hexagonal niobium zinc carbide (Nb2ZnC) in P63/mmc, no. 194 by r²SCAN → colour CIELAB (L*) 75, colour CIELAB (a*) 5, colour CIELAB (b*) 3, colour CIELAB (C*) 6
orthorhombic Au3Ag4 intermetallic in Immm, no. 71, uniaxial [010] strain of +2.4% by EAM (force field) → volume 16.9 Å³ per atom
tetragonal yttrium nickel palladium silicide (Y2Ni3PdSi4) in P-4m2, no. 115 by r²SCAN → formation energy -0.89 eV per atom
tetragonal CuZn2Ga8 intermetallic in P4/mmm, no. 123 by r²SCAN → absorption of a small sphere in water (400 to 700 nm) 3.2 μm²/μm³, absorption of a small sphere in water (700 to 1350 nm) 0.98 μm²/μm³
triclinic indium selenide (InSe3) in P1, no. 1, S substitutional on Se, at (0.56, 0.9, 0.86) on Wyckoff site 1a, growth optimized to form this defect by r²SCAN+rVV10 with HSE06 band edges (remark: further charges may be stable) → formation energy with Fermi level in mid gap 0.13 eV
tetragonal YTOS (Y2Ti2O5S2) in I4/mmm, no. 139, 300 K by r²SCAN → frequency below which heat is carried in 100 nm grains (50%) 115 cm-1, frequency below which heat is carried in 100 nm grains (90%) 331 cm-1
rhombohedral hafnium tin oxide (HfSnO3) in R-3, no. 148, (0001) facet by r²SCAN+rVV10 → surface ionization energy 5.27 eV
YPSe2S2 in P-1, holes by r²SCAN with spin–orbit coupling → Seebeck coefficient at 300 K (doping 1e+18 per cm³) 635 μV/K, Seebeck coefficient at 300 K (doping 1e+19 per cm³) 437 μV/K, Seebeck coefficient at 300 K (doping 1e+20 per cm³) 246 μV/K, Seebeck coefficient at 300 K (doping 1e+21 per cm³) 85 μV/K
orthorhombic YSc3Ga2 intermetallic in Immm, no. 71 by r²SCAN → resistivity times mean free path along worst axis 166 ×10⁻¹⁶ Ω m², spin polarisation of current 30 %
orthorhombic vanadium molybdenum germanide (V12MoGe3) in Pmmm, no. 47 by r²SCAN → field gradient Vzz (Mo) -3.88 ×10²¹ V/m², field gradient's asymmetry (Mo) 0.75, quadrupole coupling size (Mo) 2.06 MHz, highest NQR line (Mo) 0.569 MHz
orthorhombic Y3MgSn2 intermetallic in Immm, no. 71 by r²SCAN (remark: the magnetic order is undecided) → largest atomic moment 0.07 μB, magnetisation 0.03 T, size of the spin polarisation at Fermi level 38 %, lead of parallel spins over the best other order 2 meV per magnetic atom
tetragonal Ni2CuGa intermetallic in P4/mmm, no. 123 by LDA → density of states within about 0.2 eV of the Fermi level 0.280 states/eV per atom
Mg2Ir3Sn2 in R-3m by r²SCAN → states at the Fermi level per eV per atom of its element (Ir 5d) 0.56, states at the Fermi level per eV per atom of its element (Sn 5s) 0.053, states at the Fermi level per eV per atom of its element (Sn 5p) 0.41
Ni3Zn2PtCu9 in Cm by HSE06 (remark: doubtful: it includes the strain energy of another functional's geometry) → formation energy -0.05 eV per atom
4H-silicon carbide, P substitutional on Si next to a N substitutional on C by HSE06 → binding energy (positive if they attract) (N_C(+1) + P_Si(+1) → N_C–P_Si(+2)) -1.11 eV, binding energy (positive if they attract) (N_C(+1) + P_Si(+1) + 2 e⁻ → N_C–P_Si(0)) 1.12 eV
orthorhombic KInOS in I212121, no. 24 by r²SCAN → formation energy -1.38 eV per atom
rhombohedral GeBiSe3 in R-3, no. 148, fixed SiBiSe3 cell by optPBE-vdW → theoretical smallest direct gap 0.399 eV
orthorhombic calcium nickel scandium oxide (CaNiScO4) in P212121, no. 19 by r²SCAN+U (remark: the magnetic order is undecided) → largest atomic moment 1.11 μB, magnetisation 0.00 T, lead of parallel spins over the best other order 0.0 meV per magnetic atom
In3Sn4 in I4/mmm by r²SCAN → nearest neighbours (In–In) 3.24 Å, nearest neighbours (Sn–Sn) 3.24 Å
MnFe14Si in Cmmm by r²SCAN → plasma frequency 4.08 eV, rms Fermi velocity 3.47 ×10⁵ m/s, resistivity times mean free path 12.2 ×10⁻¹⁶ Ω m², lowest plasma frequency 3.90 eV, highest plasma frequency 4.39 eV, resistivity times mean free path along best axis 9.94 ×10⁻¹⁶ Ω m²
orthorhombic cesium lithium indium phosphide (Cs2LiInP2) in Ibam, no. 72 by r²SCAN+rVV10 → formation energy -0.66 eV per atom
trigonal Pb2SnSTe2 in P3m1, no. 156, at 3 gigapascals by PBEsol → volume 28.3 Å³ per atom
orthorhombic TiMo intermetallic in Pmmn, no. 59 by HSE06 → elastic Debye temperature 433.7 K
Li8Pb3 in R-3m by HSE06 with spin–orbit coupling → undoped carriers of each sign (300 K) 3e+21 per cm³, undoped carriers of each sign (600 K) 3e+21 per cm³, undoped carriers of each sign (900 K) 3e+21 per cm³